Calculated properties

r²SCAN predicts that SrMgAu11 [C2/m] has a real part of the relative permittivity at 633 nm of -14 and an imaginary part of the dielectric function at 633 nm of 13.
r²SCAN gives Sc2CoNi [P4/mmm] a real part of the relative permittivity at 633 nm of 2.0 and an imaginary part of the dielectric function at 633 nm of 11.
r²SCAN predicts that Ru5Rh7 [Cmmm] has a real part of the relative permittivity at 633 nm of -37 and an imaginary part of the dielectric function at 633 nm of 41.
r²SCAN predicts that ZrRhIrGa [I-4m2] has a real part of the relative permittivity at 633 nm of 16 and an imaginary part of the dielectric function at 633 nm of 18.
r²SCAN gives Fe3Pd2 [P4/mmm] a real part of the relative permittivity at 633 nm of -7.3 and an imaginary part of the dielectric function at 633 nm of 20.
r²SCAN gives ScZr3Pt2 [Pmc21] a real part of the relative permittivity at 633 nm of 1.4 and an imaginary part of the dielectric function at 633 nm of 18.
r²SCAN predicts that CaFe4As3 [Pnma] has a real part of the relative permittivity at 633 nm of 0.44 and an imaginary part of the dielectric function at 633 nm of 15.
r²SCAN gives Sc12Cu6Ga [Im-3] a real part of the relative permittivity at 633 nm of -6.2 and an imaginary part of the dielectric function at 633 nm of 18.
r²SCAN gives Rh4Pt5Zn [P4/mmm] a real part of the relative permittivity at 633 nm of -23 and an imaginary part of the dielectric function at 633 nm of 25.
r²SCAN gives Ba2Ag5Zn3 [P-4m2] a real part of the relative permittivity at 633 nm of -13 and an imaginary part of the dielectric function at 633 nm of 17.
r²SCAN gives ZrSiAs [Pnma] a real part of the relative permittivity at 633 nm of 15 and an imaginary part of the dielectric function at 633 nm of 15.
r²SCAN predicts that Ca2Pd4Ga3Al [P-4m2] has a real part of the relative permittivity at 633 nm of -16 and an imaginary part of the dielectric function at 633 nm of 12.